PET-OMAD-S (machine-learned potential) predicts that Mg$_{5}$ZnS$_{2}$Te$_{4}$ [No. 156] has a Voigt–Reuss–Hill shear modulus of 14.31 GPa, an isotropic Young's modulus in the Voigt–Reuss–Hill (VRH) scheme of 38.52 GPa, a single-crystal elastic constant C11 of 64.95 GPa, a single-crystal elastic constant C12 of 31.65 GPa, a single-crystal elastic constant C13 of 27.13 GPa and a single-crystal elastic constant C33 of 73.60 GPa. PET-OMat-S (machine-learned potential) gives Fe7Co5PtNi [P4mm] a Voigt–Reuss–Hill shear modulus of 58.23 GPa, an isotropic Young's modulus in the Voigt–Reuss–Hill (VRH) scheme of 157.3 GPa, a single-crystal elastic constant C11 of 213.9 GPa, a single-crystal elastic constant C12 of 145.6 GPa, a single-crystal elastic constant C13 of 165.0 GPa and a single-crystal elastic constant C33 of 200.4 GPa. MACE-MPA-0 (machine-learned potential) gives Ir2AlIn [P-3m1] a Voigt–Reuss–Hill shear modulus of 51.07 GPa, an isotropic Young's modulus in the Voigt–Reuss–Hill (VRH) scheme of 141.2 GPa, a single-crystal elastic constant C11 of 319.1 GPa, a single-crystal elastic constant C12 of 170.6 GPa, a single-crystal elastic constant C13 of 139.7 GPa and a single-crystal elastic constant C33 of 270.6 GPa. PET-OMAD-S (machine-learned potential) predicts that gray tin (elemental tin) has a Voigt–Reuss–Hill shear modulus of 18.45 GPa, an isotropic Young's modulus in the Voigt–Reuss–Hill (VRH) scheme of 48.25 GPa, a single-crystal elastic constant C11 of 57.81 GPa, a single-crystal elastic constant C12 of 33.85 GPa, a single-crystal elastic constant C44 of 24.65 GPa and a highest zone-center phonon frequency of the computed cell of 183.2 cm⁻¹. In the lab, it shows a C11 of 69 GPa (semiconducting form), a C12 of 29.3 GPa (gray tin) and a C44 of 36 GPa (gray tin (α), single crystal). In the lab, Sn (tetragonal, I41/amd) shows a Young's modulus of 49.9 GPa. In the lab, Sn (β, I41/amd) shows a shear modulus of 18.4 GPa (293 K). r2SCAN+D3(BJ) predicts that CrCl$_{2}$ (chromium dichloride) [No. 36] (remark: not the ground state) has a Voigt–Reuss–Hill shear modulus of 11.48 GPa, an isotropic Young's modulus in the Voigt–Reuss–Hill (VRH) scheme of 29.28 GPa and a ν$_{H}$ of 0.275. rVV10 gives C7H7NO3Se [P-1] a Voigt–Reuss–Hill shear modulus of 4.85 GPa, an isotropic Young's modulus in the Voigt–Reuss–Hill (VRH) scheme of 13.28 GPa and a ν$_{H}$ of 0.369. PET-MAD-S 1.6 (machine-learned potential) gives K$_{2}$Mg$_{2}$PAs [No. 99] a Voigt–Reuss–Hill shear modulus of 21.96 GPa, an isotropic Young's modulus in the Voigt–Reuss–Hill (VRH) scheme of 53.19 GPa, a single-crystal elastic constant C11 of 76.91 GPa, a single-crystal elastic constant C12 of 5.65 GPa, a single-crystal elastic constant C13 of 17.57 GPa and a single-crystal elastic constant C33 of 44.88 GPa. PET-OMat-S (machine-learned potential) predicts that ScPd$_{2}$AgGa$_{2}$ [No. 164] has a Voigt–Reuss–Hill shear modulus of 34.56 GPa, an isotropic Young's modulus in the Voigt–Reuss–Hill (VRH) scheme of 93.65 GPa, a single-crystal elastic constant C11 of 194.7 GPa, a single-crystal elastic constant C12 of 98.84 GPa, a single-crystal elastic constant C13 of 73.16 GPa and a single-crystal elastic constant C33 of 124.2 GPa.